First-principles data

We ran DFT (r2SCAN) on Zr15Pb6N10 [P-3m1, trigonal] and found that its cell volume (31 atoms) is 515.2 Å³.
We ran DFT (PBEsol) on PdLaSi2 [Cmcm, orthorhombic] and found that its unit-cell volume (16 atoms) is 306.2 Å³.